Q: What does r²SCAN give for rhombohedral Pd4As3Se5 (#146)?
A: The magnetization M is 0.00 Bohr magnetons per atom.

Task: estimate the r²SCAN result for monoclinic AgTeO3 (#14).
Answer: distance between the nearest tellurium and oxygen atoms 1.85 angstrom and distance between the nearest silver and oxygen atoms 2.36 angstrom

Task: estimate the r²SCAN result for monoclinic AcTcO4Br (#12).
Answer: V/N 21.2 Å³/atom

Task: estimate the r2SCAN+rVV10 result for tetragonal La2CoGaSb (#123).
Answer: L* 75, a* (CIELAB colour) 1, b* value 2 and metric chroma C*ab 2

Task: estimate the r2SCAN+rVV10 result for Ra2Cu2PuS5 (C2/m).
Answer: Cu 3d orbital occupancy per atom 9.7, centroid of the occupied Cu 3d PDOS (E_VBM = 0) -2.16 eV, Pu 6d orbital occupancy per atom 2.5, Pu 5f orbital occupancy per atom 5.1, centroid of the occupied Pu 5f PDOS (E_VBM = 0) -1.64 eV and S 3p orbital occupancy per atom 5.0

Task: estimate the r²SCAN result for monoclinic La3Pt4Au2 (#12).
Answer: bare plasma frequency ωpl 3.20 eV, root-mean-square Fermi velocity 4.43 ×10⁵ m/s, bulk resistivity × electron mean free path 22.9 ×10⁻¹⁶ Ω m², smallest intraband plasma frequency 2.50 eV, max. plasma freq. 3.52 eV and ρλ along the most favorable axis 19.0 ×10⁻¹⁶ Ω m²

Q: What does GGA-PBEsol give for monoclinic K2Na2PbO4 (#12)?
A: The K0 is 45 GPa.

Q: What does r2SCAN+rVV10 give for orthorhombic Tl2PdSe2 (#55)?
A: The EF-referenced center of mass of the occupied Se 4p partial DOS is -3.08 eV.

Q: What does r²SCAN give for AuInS (P21/c) (at 600 K)?
A: The phonon thermal conductivity (κph) is 3.4 W/(m·K), the lattice thermal conductivity κ_pure of isotopically pure material is 3.4 W/(m·K), the lattice thermal conductivity at a grain size of 100 nm is 2.2 W/(m·K), the thermal diffusivity α (lattice only) is 2.0 mm²/s, the volumetric heat capacity at constant volume is 1.76 MJ/(m³ K) and the mode-heat-capacity-weighted average anharmonic linewidth as a percentage of frequency is 2.3.

Q: What does r2SCAN+rVV10 with HSE06 band edges give for a H_{i} center in Na3As-type rubidium antimonide (in the growth that favours it most) (remark: further charges may be stable)?
A: The formation energy (EF = Eg/2) is 0.77 eV.

Q: What does r2SCAN+rVV10 give for Al0.95Sr0.05O1.475 glass (remark: a learned potential made the glass; this method failed its lab check; its conductivities tend to be low)?
A: The κAF at 300 K is 1.48 W/(m·K) and the thermal diffusivity κ/(ρc) at 300 K is 0.596 mm²/s.

Task: estimate the r2SCAN+SOC result for electrons in the conduction band of monoclinic Mg5ZnO6 (#12).
Answer: thermopower S with 1e+18 carriers/cm³ at 300 K -360 uV/K, thermopower S with 1e+19 carriers/cm³ at 300 K -174 uV/K and thermopower S with 1e+20 carriers/cm³ at 300 K -50 uV/K

Task: estimate the r2SCAN+rVV10 result for rhombohedral antimony arsenide (#166).
Answer: distance between the nearest antimony and arsenic atoms 2.71 angstrom

Q: What does r²SCAN give for La2FeCo3 (Cm)?
A: The (ρλ)_max (worst transport axis) is 57.1 ×10⁻¹⁶ Ω m².

Task: estimate the r2SCAN+SOC result for monoclinic Ir3Si5 (#14).
Answer: energy separation of the spin-split valence bands 0.00 meV, linear-in-k valence-band spin-splitting parameter 0.00 eV Å, energy separation of the spin-split conduction bands 0.00 meV and conduction-band spin-splitting constant α 0.00 eV Å

Task: estimate the r²SCAN result for orthorhombic YCu6Ga6 (#71).
Answer: interband contribution to ε2 at 3 eV 17 and interband contribution to ε2 at 5 eV 7.6

Q: What does MS0 give for a neutral Va_{K} center in triclinic K2FeCuC6N6 (#2) (32-atom cell)?
A: The total spin magnetic moment of the cell is 3 μB and the largest on-site spin moment is 0.744 μB.

Task: estimate the GGA-PBEsol result for tetragonal Cd2TeSO8 (#115) (on the lattice of Mg2TeSO8).
Answer: electron band mass 0.53 mₑ

Q: What does r2SCAN+SOC give for electrons in the conduction band of orthorhombic Sr2SnTe3 (#71)?
A: The (PF/τ)_max (300 K) is 24 ×10¹⁰ W/(m K² s), the (PF/τ)_max (600 K) is 56 ×10¹⁰ W/(m K² s) and the (PF/τ)_max (900 K) is 89 ×10¹⁰ W/(m K² s).

Task: estimate the r2SCAN+rVV10 result for a tetragonal TeO2(110)/orthorhombic Ba2ZnAs2(110) junction.
Answer: interface separation energy 1.40 J m-2, minimum atom–atom distance between film and substrate 2.47 angstrom and interface dipole potential step ΔV 1.46 eV

Q: What does rVV10 give for hexagonal Sc2TeSe (#187)?
A: The DOS near EF (about ±0.4 eV) is 0.790 states/eV per atom.

Q: What does N12 give for a Be_{B} center in a sheet of uranyl metaborate (1 in 6)?
A: The ionization energy is 7.98 eV.

Task: estimate the PET-MAD-S 1.6 (machine-learned potential) result for monoclinic Hf2ZrTi3N6 (#12) (+1.6% uniaxial strain along [100], other dimensions held) (remark: without LO-TO splitting).
Answer: highest phonon wavenumber at q = 0 (without LO–TO splitting) 548 1/cm

Task: estimate the r²SCAN result for orthorhombic palladium dioxide (#58).
Answer: theoretical smallest valence-to-conduction band separation at the same k-point 0.85 eV

Q: What does r²SCAN give for orthorhombic Ti3GaN (#63)?
A: The phonon energy at which the cumulative resistivity at 77 K reaches 50% of its total is 21 meV.

Task: estimate the r2SCAN+rVV10 result for a cubic PtAl(100)/CaFe2O4-type SrY2O4(001) junction.
Answer: minimum atom–atom distance between film and substrate 1.81 angstrom and interface dipole potential step ΔV 1.64 eV

Task: estimate the HSE06+SOC result for GaAs/Al0.4375Ga0.5625As0.375P0.625 on GaAs(001).
Answer: CBO (second layer − the first layer) 0.103 eV, VBO (first layer − the second layer) 0.425 eV, theoretical Eg(first layer) 1.304 eV and theoretical Eg(second layer) 1.832 eV

Task: estimate the r2SCAN+rVV10 result for a hexagonal Ti(10-11)/tetragonal AgInS2(103) junction.
Answer: minimum atom–atom distance between film and substrate 2.33 angstrom and interface dipole potential step ΔV -1.35 eV

Q: What does sX-LDA give for trigonal lanthanum yttrium oxide (#156) (-0.75% biaxial strain in the (0001) plane)?
A: The theoretical smallest valence-to-conduction band gap at the same k-point is 5.772 eV.

Task: estimate the r²SCAN result for La4CoZn3 (P4/mmm).
Answer: C11 77.6 GPa, C12 33.6 GPa, C13 37.8 GPa, C33 75.0 GPa, C44 30.7 GPa and C66 34.5 GPa

Q: What does r2SCAN+rVV10 give for C13H14N2O3 (P21)?
A: The energy above the convex hull is 222 meV per atom, the energy of cohesion is 4.91 eV atom⁻¹ and the mass density is 1.37 g cm⁻³.

Q: What does HSE06 with r2SCAN's spin-orbit shift give for MoSSe on PtS2?
A: The theoretical Eg(bottom layer) is 2.62 eV and the theoretical Eg(top layer) is 1.94 eV.